Calculations on monoclinic B4C(010) on top of SiO2(110) (I-42d) with r2SCAN+rVV10 yield a work of separation of 2.93 J/m², a shortest film–substrate distance of 1.37 angstrom and an interface dipole (ID) of -2.45 eV. With r2SCAN+rVV10, we obtain for Fm-3m YP(100) on Fm-3m RbF(100) (remark: this method failed a lab check: work of separation) a work of separation of 0.698 J/m². With r2SCAN+rVV10, we obtain for trigonal SrZn2As2(0001) on top of cubic GeTe(111) a work of separation of 0.67 J/m², a shortest film–substrate distance of 2.83 angstrom and an interface dipole (ID) of 0.08 eV. Calculations on P-6m2 LiPd(10-10) on Fd-3m MgAl2O4(110) with r2SCAN+rVV10 (remark: this method failed a lab check: work of separation) yield a work of separation of 1.46 J/m².